According to DFT (LDA), PuFe2 (P63/mmc) (remark: doubtful: the cells may be in different spin or electronic states, so their differences needn't come from the stated change) has a volume of the conventional unit cell of 149.1 Å³, a number of atoms in the cell of 12 and a volume per atom of 12.42 Å³.
According to GFN1-xTB (tight binding), orthorhombic Bi2Se3 (remark: doubtful: it relaxed to a cell whose proportions differ from the given one's by over 8%) has a volume of the conventional unit cell (20 atoms) of 503.2 Å³.
According to r2SCAN+rVV10, HgMo2Te4 (P-6m2) has a volume of the conventional unit cell of 368.9 Å³ and a number of formula units Z of 2.
According to DFT-r2SCAN, Ti4Co2Pd3Sn4 (P4_2/nmc, No. 137) has a volume of the conventional unit cell of 465.1 Å³, a number of atoms in the cell of 26 and a volume per atom of 17.89 Å³.
According to DFT-PBE, GeSiO4 (P2_1, No. 4) has a volume of the conventional unit cell of 193.7 Å³ and a number of formula units Z of 2.
At the WC level, MoSe3 (Imma, No. 74) shows a volume of the conventional unit cell of 354.3 Å³, a number of atoms in the cell of 16 and a volume per atom of 22.14 Å³.
According to r2SCAN+rVV10, Y4PTe2Se (P2/m, No. 10) has a volume of the conventional unit cell of 208.0 Å³ and a number of atoms in the cell of 8.
According to CHGNet 0.3.0 (machine-learned potential), Heusler ScCu2In has a volume of the conventional unit cell of 261.3 Å³ and a number of atoms in the cell of 16.
At the rev-vdW-DF2 level, Ga6Al2Se5S3 (P3m1, No. 156) shows a volume of the conventional unit cell of 379.6 Å³ and a number of atoms in the cell of 16.
According to DFT-r2SCAN, Ti2HfCN2 (Imm2) has a volume of the conventional unit cell of 126.1 Å³, a number of atoms in the cell of 12 and a volume per atom of 10.51 Å³.
According to DFT-PBEsol, Zr4AlN3 (Pm-3m, No. 221) has a volume of the conventional unit cell of 110.2 Å³ and a number of formula units Z of 1.
According to DFT-PBEsol, 2H-SiGe has a volume of the conventional unit cell of 85.67 Å³ and a number of atoms in the cell of 4.